First-principles data

crystal; symmetry; theory; result
Al1 Ca1 Pt2; #194; r²SCAN; "unit cell volume 154.2 Å³; number of atoms in the cell 8"
Bi2 Ga1 Se4; #166; r2SCAN+rVV10; "unit cell volume (hexagonal axes) 555.2 Å³; number of atoms in the cell 21"